Zn3Mg3Se2Te4 in Cm, on the lattice of Cd3Mg3Se2Te4; GGA-PBEsol; average nearest-neighbor distance ⟨d_NN⟩: 2.662 Å; mean distance between the zinc site and the 4 closest atoms: 2.665 Å
Ga3AlN2P2 in P3m1, +1.5% uniaxial strain along [11-20], other dimensions held; GGA-PBEsol; average nearest-neighbor distance ⟨d_NN⟩: 2.052 Å; shortest P–X distance (X in the first shell): 2.264 Å; maximum distance from P to its first-shell neighbors: 2.358 Å
MnIn2S2Se2 in C2, spins up-up-down; GGA-PBEsol; average nearest-neighbor distance ⟨d_NN⟩: 2.442 Å
Zr2WReS8 in Pmm2, +1.5% shear strain between [100] and [001]; r²SCAN+rVV10; average nearest-neighbor distance ⟨d_NN⟩: 2.433 Å; shortest Re–X distance (X in the first shell): 2.405 Å; maximum distance from Re to its first-shell neighbors: 2.412 Å